Computed values

Crystal, Symmetry, Case, Theory, Result, expt.
zinc-blende strontium monoxide, -, -, PET-OMat-S (machine-learned potential), mean lattice thermal conductivity at 300 K 27.04 W/(m K); mean lattice thermal conductivity at 300 K with a single isotope of each element 27.27 W/(m K), "SrO (Fm-3m): thermal conductivity = 10 W/(m K) (ceramic, 298 K)"
TiSi3C4, "Amm2, No. 38", "biaxial ε∥ = -2%, (001) plane", PET-OMat-S (machine-learned potential), mean lattice thermal conductivity at 300 K 106.4 W/(m K); mean lattice thermal conductivity at 300 K with a single isotope of each element 116.9 W/(m K), -
CaHgF4, P4/mmm, 1 + 1 superlattice, PET-MAD-S 1.6 (machine-learned potential), mean lattice thermal conductivity at 300 K 2.919 W/(m K); lattice thermal conductivity across the c axis at 300 K 3.166 W/(m K); lattice thermal conductivity along the c axis at 300 K 2.425 W/(m K); mean lattice thermal conductivity at 300 K with a single isotope of each element 2.923 W/(m K), -
GaAl5P6, "P-4m2, No. 115", under 1 GPa pressure, r2SCAN meta-GGA, mean lattice thermal conductivity at 300 K 53.13 W/(m K); lattice thermal conductivity across the c axis at 300 K 61.59 W/(m K); lattice thermal conductivity along the c axis at 300 K 36.21 W/(m K); mean lattice thermal conductivity at 300 K with a single isotope of each element 53.82 W/(m K), -